Ca₄N₂S (Fd3̄m) by r²SCAN -> magnetic moment 0.00 μB/formula unit
Co2Ni3 (I4/mmm) by HSEsol (remark: doubtful: the cells may be in different spin or electronic states, so their differences needn't come from the stated change) -> magnetic moment 6.03 μB/formula unit
K₂O₃Zn₂ (P2₁/c) by r²SCAN -> magnetic moment 0.00 μB/formula unit
Ca₂Na₃O₆V (Fddd) by r²SCAN -> magnetic moment 0.00 μB/formula unit
F₆FeMnRb₂ (P4/mmm) by r²SCAN -> magnetic moment 0.00 μB/formula unit
Mg₆Mo₂O₉ (P3̄1m) by HSE06 -> magnetic moment 0.00 μB/formula unit
H₂LiO₄V (P2₁) by r²SCAN -> magnetic moment 0.00 μB/formula unit
spinel GeNi₂O₄ by HSE06 -> magnetic moment 0.00 μB/formula unit
CoFe (Cmmm) by PBEsol -> magnetic moment 4.27 μB/formula unit
KLiNb₂O₄ (P3̄m1) by r²SCAN -> magnetic moment 0.00 μB/formula unit
Sc2HfWReOs3 (R3m) by r²SCAN -> magnetic moment 0.00 μB/formula unit
TiReS4 (P-3m1) by LDA -> magnetic moment 0.00 μB/formula unit
O₃SbSc (R3̄) by optB86b-vdW -> magnetic moment 0.00 μB/formula unit
CoO₆RuSr₃ (C2/c) by PBE+U (remark: other calculations of this phase find no net moment) -> magnetic moment 5.00 μB/formula unit
K₂Se₈Ti₅ (Pm) by r²SCAN -> magnetic moment 1.18 μB/formula unit
Cd₁₀GdLiO₈S₄ (P1) by r²SCAN (remark: the magnetic order is undecided) -> magnetic moment 7.00 μB/formula unit
MnO₈Zn₆ (Fm3̄m) by PBE0 (remark: another spin order may be lower) -> magnetic moment 3.0 μB/formula unit
Ir₂MgY₂ (Immm) by r²SCAN -> magnetic moment 0.00 μB/formula unit
Bi₂Cl₃NbO₄ (P2₁/m) by r2SCAN+rVV10 -> magnetic moment 0.00 μB/formula unit
As₂CrNi₃ (Ibam) by PBEsol -> magnetic moment 0.28 μB/formula unit
WTeS (P-3m1) by r2SCAN+rVV10 -> magnetic moment 0.00 μB/formula unit
B₄Ta₃Ti (Pmm2) by r²SCAN -> magnetic moment 0.00 μB/formula unit
Al₂Cr₂O₉Sb₂ (Pbam) by PBE+U -> magnetic moment 0.00 μB/formula unit
C₂Hf₃Mg (P6₃/mmc) by r²SCAN -> magnetic moment 0.00 μB/formula unit